Simulation summary

Calculations on the As_Si–F_O pair in low quartz (silicon dioxide) with r²SCAN yield a binding energy Eb for As_Si^+ + F_O^+ ⇌ (As_Si-F_O)^2+ (> 0 is attractive) of -1.04 eV, a binding energy Eb for As_Si^- + F_O^+ ⇌ (As_Si-F_O)^0 (> 0 is attractive) of 4.10 eV and a binding energy Eb for As_Si^- + F_O^- ⇌ (As_Si-F_O)^2- (> 0 is attractive) of 0.59 eV.
With PBE0, we obtain for the Si_Al–V_Al pair in theta-aluminum oxide (remark: the host may rearrange around Si_Al–v_Al(-1)) a binding energy Eb for Si_Al^+ + V_Al^2- ⇌ (Si_Al-V_Al)^- (> 0 is attractive) of 1.03 eV.
With PBE0, we obtain for the C_O–Lu_Hf pair in m-hafnia (remark: the host may rearrange around C_O–Lu_Hf(+5); C_O–Lu_Hf(+5) may not be converged; the host may rearrange around C_O(+6); C_O(+6) may not be converged) a binding energy Eb for C_O^6+ + Lu_Hf^- ⇌ (C_O-Lu_Hf)^5+ (> 0 is attractive) of 1.52 eV.
With HSE06, we obtain for the Ge_Ga–V_Ga pair in β-gallium(III) oxide [C2/m, No. 12] (remark: the host may rearrange around Ge_Ga–v_Ga(+1); v_Ga(+2) can rearrange into a lower defect; the host may rearrange around v_Ga(+2); v_Ga can rearrange into a lower defect) a binding energy Eb for Fermi level at the host's own trapped hole's level (> 0 is attractive) of -1.56 eV.
Calculations on the N_O–N_O pair in anatase titania [I4_1/amd, No. 141] with r²SCAN (remark: a level of N_O–N_O may be missing) yield a binding energy Eb for N_O^- + N_O^5+ ⇌ (N_O-N_O)^4+ (> 0 is attractive) of 4.30 eV and a binding energy Eb for N_O^- + N_O^- ⇌ (N_O-N_O)^2- (> 0 is attractive) of -0.07 eV.
Calculations on Sb on Sn's site next to Zn on Sn's site in rutile SnO2 [P42/mnm] with HSE06 yield a binding energy Eb for EF at midgap (> 0 is attractive) of 1.01 eV, a binding energy Eb for EF at the CBM (> 0 is attractive) of 1.01 eV and a binding energy Eb for neutral defects (> 0 is attractive) of 2.58 eV.
With r²SCAN, we obtain for the Cl_O–V_O pair in monoclinic zirconium dioxide [P2_1/c, No. 14] (remark: Cl_O–v_O(+5) may not be converged; the host may rearrange around Cl_O(+3)) a binding energy Eb for Cl_O^3+ + V_O^2+ ⇌ (Cl_O-V_O)^5+ (> 0 is attractive) of -0.25 eV.
Calculations on the Se_S–Ti_Mo pair in molybdenite (molybdenum disulphide) [P6_3/mmc, No. 194] with HSE06 yield a binding energy Eb for Se_S^0 + Ti_Mo^0 ⇌ (Se_S-Ti_Mo)^0 (> 0 is attractive) of -0.05 eV, a binding energy Eb for Se_S^0 + Ti_Mo^- ⇌ (Se_S-Ti_Mo)^- (> 0 is attractive) of -0.04 eV and a binding energy Eb for Se_S^0 + Ti_Mo^2- ⇌ (Se_S-Ti_Mo)^2- (> 0 is attractive) of -0.02 eV.
With HSE06, we obtain for the La_Ca–H_i pair in calcium fluoride (CaF2) [Fm-3m, No. 225] (remark: La_Ca–H_i(+2) is lower with its parts further apart) a binding energy Eb for Fermi level at the host's own trapped hole's level (> 0 is attractive) of -1.26 eV and a binding energy Eb for EF at midgap (> 0 is attractive) of -1.26 eV.
Calculations on the F_N–F_i pair in wurtzite gallium(III) nitride with HSE06 (remark: F_i can rearrange into a lower defect) yield a binding energy Eb for F_N^2+ + F_i^- ⇌ (F_N-F_i)^+ (> 0 is attractive) of 2.83 eV.
With HSE06, we obtain for the Te_Si–V_Si pair in diamond cubic silicon a binding energy Eb for Te_Si^2+ + V_Si^- ⇌ (Te_Si-V_Si)^+ (> 0 is attractive) of 2.54 eV and a binding energy Eb for Te_Si^+ + V_Si^- ⇌ (Te_Si-V_Si)^0 (> 0 is attractive) of 2.77 eV.
Calculations on W on In's site next to interstitial H in InGaZnO4 [P2/m] (an ordered alloy) with PBE0 (remark: W_In–H_i(+4) may not be converged; W_In(+3) may not be converged) yield a binding energy Eb for W_In^3+ + H_i^+ ⇌ (W_In-H_i)^4+ (> 0 is attractive) of -0.66 eV.
Calculations on the Y_La–Zr_La pair in A-lanthana with HSE06 yield a binding energy Eb for Y_La^0 + Zr_La^+ ⇌ (Y_La-Zr_La)^+ (> 0 is attractive) of 0.18 eV and a binding energy Eb for Y_La^0 + Zr_La^- ⇌ (Y_La-Zr_La)^- (> 0 is attractive) of 0.22 eV.
Calculations on the Al_Si–H_i pair in sinoite (disilicon dinitride oxide) with HSE06 yield a binding energy Eb for Al_Si^0 + H_i^+ ⇌ (Al_Si-H_i)^+ (> 0 is attractive) of 0.50 eV, a binding energy Eb for Al_Si^- + H_i^+ ⇌ (Al_Si-H_i)^0 (> 0 is attractive) of 1.24 eV and a binding energy Eb for Al_Si^- + H_i^- ⇌ (Al_Si-H_i)^2- (> 0 is attractive) of -0.63 eV.
With HSE06, we obtain for the Sc_Hf–Y_Hf pair in HZO (HfZrO4) [Pc, No. 7] (ordered mixed crystal) a binding energy Eb for Sc_Hf^0 + Y_Hf^0 ⇌ (Sc_Hf-Y_Hf)^0 (> 0 is attractive) of 0.56 eV and a binding energy Eb for Sc_Hf^- + Y_Hf^- ⇌ (Sc_Hf-Y_Hf)^2- (> 0 is attractive) of -0.14 eV.
With HSE06, we obtain for S on C's site next to a vacancy of C in 4H-SiC [P63mc] (remark: S_C–v_C(+4) may not be converged) a binding energy Eb for EF at the VBM (> 0 is attractive) of -1.34 eV.
With HSE06, we obtain for Mg on C's site next to Mg on C's site in C [Fd-3m] a binding energy Eb for Mg_C^- + Mg_C^- ⇌ (Mg_C-Mg_C)^2- (> 0 is attractive) of 4.40 eV.
With HSE06, we obtain for the B_Ge–Sb_Si pair in zinc-blende SiGe [F-43m, No. 216] (ordered mixed crystal) a binding energy Eb for EF at the VBM (> 0 is attractive) of 0.47 eV, a binding energy Eb for EF at midgap (> 0 is attractive) of 0.47 eV, a binding energy Eb for EF at the CBM (> 0 is attractive) of 0.47 eV and a binding energy Eb for neutral defects (> 0 is attractive) of 1.57 eV.
Calculations on the V_Hf–V_O pair in zircon-type hafnium orthosilicate with PBE0 (remark: the host may rearrange around v_Hf–v_O(+2)) yield a binding energy Eb for V_Hf^0 + V_O^2+ ⇌ (V_Hf-V_O)^2+ (> 0 is attractive) of 1.83 eV.
Calculations on the Cu_Zn–Na_Zn pair in wurtzite zinc(II) oxide with PBE0 (remark: a level of Na_Zn may be missing) yield a binding energy Eb for Cu_Zn^+ + Na_Zn^- ⇌ (Cu_Zn-Na_Zn)^0 (> 0 is attractive) of 0.64 eV and a binding energy Eb for Cu_Zn^0 + Na_Zn^- ⇌ (Cu_Zn-Na_Zn)^- (> 0 is attractive) of 0.14 eV.
With HSE06, we obtain for F on O's site next to a vacancy of O in rutile GeO2 [P42/mnm] a binding energy Eb for EF at the VBM (> 0 is attractive) of -0.48 eV, a binding energy Eb for EF at midgap (> 0 is attractive) of -0.48 eV, a binding energy Eb for EF at the CBM (> 0 is attractive) of 0.57 eV and a binding energy Eb for neutral defects (> 0 is attractive) of 0.57 eV.
With r²SCAN, we obtain for the Se_As–V_As pair in ZB gallium(III) arsenide (remark: the host may rearrange around Se_As–v_As(0); Se_As–v_As can rearrange into a lower defect; v_As can rearrange into a lower defect) a binding energy Eb for Se_As^+ + V_As^- ⇌ (Se_As-V_As)^0 (> 0 is attractive) of 0.53 eV.